DFT results

According to DFT-r2SCAN, Ga$_5$AlP$_6$ [C222, #21] has a volume of the unit cell (Z = 2) of 487.4 Å³ and a volume per atom of 20.31 Å³.
According to DFT-HSE06, Ba4SbBiO [I4mm] has a cell volume V (14 atoms) of 520.5 Å³ and a volume per atom of 37.18 Å³.
According to DFT-PBE, Ni [Fm-3m] has a volume of the conventional unit cell of 43.56 Å³ and a number of atoms in the cell of 4.
At the r2SCAN0 level, trichromium silicide [Pm$\bar{3}$n, #223] shows a volume of the conventional unit cell of 118.5 Å³ and a number of atoms in the cell of 8.
According to DFT-r2SCAN, KSmS$_2$ [R$\bar{3}$m, #166] has a conventional cell volume (hexagonal axes, 12 atoms) of 328.3 Å³.
At the DFT-HSE06 level, Au4Ag2ZnCd [I4/mmm] shows a volume of the conventional unit cell of 280.2 Å³, a number of formula units Z of 2 and a volume per atom of 17.51 Å³.
According to PET-OMat-S (machine-learned potential), Mg4CuTl [I422] has a cell volume V of 256.7 Å³, a number of atoms in the cell of 12 and a volume per atom of 21.39 Å³.
According to PET-OMat-S+D3(BJ) (machine-learned potential), C$_{26}$H$_{16}$O$_2$ [P2$_1$/c, #14] has a unit cell volume (Z = 2) of 860.1 Å³.
According to PBEsol+D3(BJ), In$_4$PSb$_2$As [Pm, #6] has a unit cell volume of 240.3 Å³, a number of atoms in the cell of 8 and a volume per atom of 30.04 Å³.
At the r2SCAN+rVV10 level, Zn$_4$AsTe$_2$Br [I$\bar{4}$, #82] shows a volume of the conventional unit cell (16 atoms) of 421.4 Å³.
At the MACE-MPA-0+D3(BJ) (machine-learned potential) level, ZnSn$_3$O$_4$ [I4mm, #107] shows a cell volume V of 285.6 Å³, a number of atoms in the cell of 16 and a volume per atom of 17.85 Å³.
According to PET-OMAD-S (machine-learned potential), Ga$_3$As$_2$Sb [P3m1, #156] has a unit cell volume (Z = 1) of 147.6 Å³.